Task: estimate the r²SCAN+rVV10 result for Ca10Bi4O3 (I4/mmm).
Answer: interband ε2 (3 eV) 9.0 and interband ε2 (5 eV) 9.6

Q: What does r²SCAN give for VPdPt (Imm2)?
A: The sizes of spin moments (with spin-orbit coupling, V) is 1.30 μB.

Task: estimate the r²SCAN shifted to the HSE06 gap result for NaScSeS (R3m).
Answer: computed onset above band gap 0.88 eV, onset of direct absorption at 10 per μm 3.31 eV, direct absorption at 589 nm 0.00 per μm and efficiency of an ideal solar cell 0.5 μm thick by direct absorption 1.8 %

Q: What does r²SCAN+rVV10 give for Ca2LaInTe4 (P2/m) (remark: may be too low, without LO-TO splitting)?
A: The highest phonon frequency is 207 cm-1.

Task: estimate the r²SCAN+U result for Na2UBr6 (P-3m1) (remark: without LO-TO splitting).
Answer: highest zone-center phonon 201 cm⁻¹

Q: What does r²SCAN with HSE06 band edges give for In incorporated on the Cd sublattice in ordered Mg0.5Cd0.5O (R3m)?
A: The transition level above valence band (+1/0) is 2.12 eV and the transition level below conduction band (+1/0) is 0.06 eV.

Q: What does r²SCAN give for MnNiAs2 (Pmn2_1)?
A: The states at the Fermi level is 0.44 per eV per atom.

Q: What does r²SCAN+U+rVV10 give for Ag2CrBr6 (P-1)?
A: The volume is 27 Å³ per atom.

Q: What does GGA-PBEsol give for ordered Hg0.2Zn0.8Te (I-4m2) (at 2 GPa)?
A: The volume is 28 Å³ per atom.

Task: estimate the HSE result for ScGe2SbSe4S (Cm).
Answer: density 4.793 g/cm³, mean distance to the nearest neighbour 2.546 Å, lattice constant a 12.68 Å, lattice constant b 5.547 Å, lattice constant c 9.069 Å and β of the conventional cell 134.2 °

Q: What does r²SCAN give for Pd8AuIn2 (C2/m)?
A: The colour CIELAB (L*) is 81, the colour CIELAB (a*) is 1, the colour CIELAB (b*) is 4 and the colour CIELAB (C*) is 5.

Q: What does HSE give for a Pt interstitial in amorphous HfO (atomic ratio Hf:O = 33.3:66.7) (arithmetic mean over sites) (remark: this method missed its lab check; a learned potential made the glass; only 1 of 6 sites gave a value)?
A: The vertical level above valence band (charge 0 to -1) is 5.60 eV and the vertical level below conduction band (charge 0 to -1) is -0.17 eV.

Q: What does r²SCAN give for Pd2F5 (C2/c)?
A: The nearest neighbours (Pd–F) is 2.01 Å.

Q: What does r²SCAN give for CuMoSbO6 (P4_2nm)?
A: The mean spins with what they induce (Cu) is 0.77 μB and the mean spins with what they induce (Mo) is 0.77 μB.

Task: estimate the r²SCAN with HSE06 band edges result for C incorporated on the P sublattice in Cu2P7 (C2/m) (8j site at (0.12, 0.34, 0.17), most favorable growth conditions for the defect).
Answer: formation energy with Fermi level at valence band top (charge 0) 2.10 eV and formation energy with Fermi level at valence band top (charge -1) 2.15 eV

Q: What does r²SCAN+rVV10 give for Cmcm TlI(010) on Pm-3m BaSnO3(110)?
A: The work of separation is 0.79 J/m², the shortest distance across is 2.60 Å and the interface dipole is -0.36 eV.